Computed values

Formula	Symmetry	System	Functional	Surface electron affinity [eV]
BaAg2O2	I41/amd	(001) facet, top layer half a layer of Ag, then O, from the bulk band edges	r2SCAN meta-GGA	1.9